First-principles data

Crystal; Symmetry; System; Method; Plasma frequency ωp of the free electrons [eV]
tetragonal HfCuGeAs; P4/nmm; -; r2SCAN, from the optical spectrum; 3.32
monoclinic InZr₂Te₄; P2/m; wavelength: 555, thickness: 200; PBEsol, from the optical spectrum; 3.02
tetragonal ordered Cd₀.₅Zn₀.₅Ga; P4₂/mnm; -; r2SCAN, from the optical spectrum; 5.13
orthorhombic Sc₄SiS₂; Cmcm; -; r2SCAN, from the optical spectrum; 2.40
Fe4Ni3; I4/mmm; -; r2SCAN, from the optical spectrum; 6.86
monoclinic Sr₃Ge₂N₂; P2₁/m; -; r2SCAN, from the optical spectrum; 2.29
trigonal Zr₄C₃Cl₂; P3̄m1; -; r2SCAN, from the optical spectrum; 2.98
Ni8P3; R-3c; -; r2SCAN+rVV10, from the optical spectrum; 1.45
monoclinic NdScTe₆; Pm; -; r2SCAN+rVV10, from the optical spectrum; 2.67
Rb4O; I4/mmm; -; r2SCAN, from the optical spectrum; 2.68
Bi3Se4; R-3m; -; r2SCAN+D4, from the optical spectrum; 3.02
Sr2NdO3; Immm; -; r2SCAN+rVV10, from the optical spectrum; 4.44